r2SCAN+U run on PaUO4 (I41/amd) finished: enthalpy of formation = -3.84 eV/atom